Simulation summary

When CaYCu2Si4 (Amm2, #38) is calculated with r2SCAN, the reflectivity at 450 nm is 49 %, the reflectivity at 550 nm is 54 %, the reflectivity at 633 nm is 53 % and the reflectivity at 650 nm is 52 %.

When Ba2PtIn7 (P-4m2) is calculated with r2SCAN, the reflectivity at 450 nm is 59 %, the reflectivity at 550 nm is 59 %, the reflectivity at 633 nm is 61 % and the reflectivity at 650 nm is 61 %.

When Ca5Ag6In (Immm, #71) is calculated with r2SCAN, the reflectivity at 450 nm is 64 %, the reflectivity at 550 nm is 70 %, the reflectivity at 633 nm is 73 % and the reflectivity at 650 nm is 74 %.

When BaMn2Sn2 (I4/mmm) is calculated with r2SCAN, the reflectivity at 450 nm is 49 %, the reflectivity at 550 nm is 47 %, the reflectivity at 633 nm is 49 % and the reflectivity at 650 nm is 50 %.

We ran r2SCAN on HfAgAuZn (F-43m, #216) and found that its reflectivity at 450 nm is 41 %, its reflectivity at 550 nm is 42 %, its reflectivity at 633 nm is 53 % and its reflectivity at 650 nm is 56 %.

When Ca2N (P-3m1, #164) is calculated with r2SCAN+rVV10, the reflectivity at 450 nm is 21 %, the reflectivity at 550 nm is 19 %, the reflectivity at 633 nm is 15 % and the reflectivity at 650 nm is 14 %.

When BaAuInSn2 (Imm2, #44) is calculated with r2SCAN, the reflectivity at 450 nm is 60 %, the reflectivity at 550 nm is 58 %, the reflectivity at 633 nm is 56 % and the reflectivity at 650 nm is 56 %.

When Y5Ni2Al3 (Cmcm, #63) is calculated with r2SCAN, the reflectivity at 450 nm is 46 %, the reflectivity at 550 nm is 52 %, the reflectivity at 633 nm is 52 % and the reflectivity at 650 nm is 53 %.

When ScRuB4 (Pbam, #55) is calculated with r2SCAN, the reflectivity at 450 nm is 44 %, the reflectivity at 550 nm is 48 %, the reflectivity at 633 nm is 44 % and the reflectivity at 650 nm is 45 %.

When TiWRh6 (P4/mmm, #123) is calculated with r2SCAN, the reflectivity at 450 nm is 72 %, the reflectivity at 550 nm is 66 %, the reflectivity at 633 nm is 67 % and the reflectivity at 650 nm is 67 %.

When Sr2PtGa4Ge3 (P-4m2, #115) is calculated with r2SCAN, the reflectivity at 450 nm is 56 %, the reflectivity at 550 nm is 59 %, the reflectivity at 633 nm is 59 % and the reflectivity at 650 nm is 58 %.

We ran r2SCAN+rVV10 on Ba2YSe3 (P-3m1, #164) and found that its reflectivity at 450 nm is 15 %, its reflectivity at 550 nm is 8 %, its reflectivity at 633 nm is 4 % and its reflectivity at 650 nm is 3 %.

We ran r2SCAN on RuAgZn (P4/nmm, #129) and found that its reflectivity at 450 nm is 62 %, its reflectivity at 550 nm is 61 %, its reflectivity at 633 nm is 69 % and its reflectivity at 650 nm is 70 %.

When Ni2InTe3 (P-3m1, #164) is calculated with r2SCAN+rVV10, the reflectivity at 450 nm is 50 %, the reflectivity at 550 nm is 58 %, the reflectivity at 633 nm is 61 % and the reflectivity at 650 nm is 61 %.

We ran r2SCAN on VSi (P213, #198) and found that its reflectivity at 450 nm is 50 %, its reflectivity at 550 nm is 49 %, its reflectivity at 633 nm is 52 % and its reflectivity at 650 nm is 53 %.

We ran r2SCAN on CaMg6Ga (Amm2, #38) and found that its reflectivity at 450 nm is 81 %, its reflectivity at 550 nm is 84 %, its reflectivity at 633 nm is 84 % and its reflectivity at 650 nm is 84 %.

When PtAuZn2 (P4/mmm, #123) is calculated with r2SCAN, the reflectivity at 450 nm is 48 %, the reflectivity at 550 nm is 59 %, the reflectivity at 633 nm is 74 % and the reflectivity at 650 nm is 76 %.

When YZr2 (Cmcm, #63) is calculated with r2SCAN, the reflectivity at 450 nm is 57 %, the reflectivity at 550 nm is 60 %, the reflectivity at 633 nm is 60 % and the reflectivity at 650 nm is 59 %.

When LaRhPb (P-62m, #189) is calculated with r2SCAN, the reflectivity at 450 nm is 50 %, the reflectivity at 550 nm is 49 %, the reflectivity at 633 nm is 53 % and the reflectivity at 650 nm is 54 %.

When BaCaInGa (F-43m, #216) is calculated with r2SCAN, the reflectivity at 450 nm is 67 %, the reflectivity at 550 nm is 60 %, the reflectivity at 633 nm is 63 % and the reflectivity at 650 nm is 64 %.

When Pd6BiSb2 (P-62m) is calculated with r2SCAN, the reflectivity at 450 nm is 42 %, the reflectivity at 550 nm is 52 %, the reflectivity at 633 nm is 55 % and the reflectivity at 650 nm is 55 %.

We ran r2SCAN on La2Ag4InGa3 (P-4m2, #115) and found that its reflectivity at 450 nm is 45 %, its reflectivity at 550 nm is 54 %, its reflectivity at 633 nm is 58 % and its reflectivity at 650 nm is 60 %.

When Y3RhIr2In3 (P-62m, #189) is calculated with r2SCAN, the reflectivity at 450 nm is 51 %, the reflectivity at 550 nm is 45 %, the reflectivity at 633 nm is 47 % and the reflectivity at 650 nm is 49 %.

When LaMg6Ga2 (P4/mmm, #123) is calculated with r2SCAN, the reflectivity at 450 nm is 73 %, the reflectivity at 550 nm is 70 %, the reflectivity at 633 nm is 70 % and the reflectivity at 650 nm is 69 %.

We ran r2SCAN on LaYAg (Cmcm, #63) and found that its reflectivity at 450 nm is 56 %, its reflectivity at 550 nm is 56 %, its reflectivity at 633 nm is 58 % and its reflectivity at 650 nm is 58 %.

When LaY2Sb3 (P-3m1, #164) is calculated with r2SCAN+rVV10, the reflectivity at 450 nm is 38 %, the reflectivity at 550 nm is 38 %, the reflectivity at 633 nm is 39 % and the reflectivity at 650 nm is 39 %.

We ran r2SCAN on LaIrPdSn2 (P4/nmm, #129) and found that its reflectivity at 450 nm is 45 %, its reflectivity at 550 nm is 50 %, its reflectivity at 633 nm is 50 % and its reflectivity at 650 nm is 51 %.

When La2Ir4GaP3 (P-4m2, #115) is calculated with r2SCAN, the reflectivity at 450 nm is 42 %, the reflectivity at 550 nm is 44 %, the reflectivity at 633 nm is 47 % and the reflectivity at 650 nm is 48 %.

When VMn5Si2 (R-3m, #166) is calculated with r2SCAN, the reflectivity at 450 nm is 58 %, the reflectivity at 550 nm is 53 %, the reflectivity at 633 nm is 52 % and the reflectivity at 650 nm is 52 %.

We ran r2SCAN+rVV10 on Y4Te3S (Cmmm, #65) and found that its reflectivity at 450 nm is 23 %, its reflectivity at 550 nm is 33 %, its reflectivity at 633 nm is 45 % and its reflectivity at 650 nm is 46 %.

We ran r2SCAN on Nb5Ru6Ga (C2/m) and found that its reflectivity at 450 nm is 59 %, its reflectivity at 550 nm is 58 %, its reflectivity at 633 nm is 58 % and its reflectivity at 650 nm is 58 %.

We ran r2SCAN on MoPd4Pt (P2/m, #10) and found that its reflectivity at 450 nm is 69 %, its reflectivity at 550 nm is 72 %, its reflectivity at 633 nm is 72 % and its reflectivity at 650 nm is 72 %.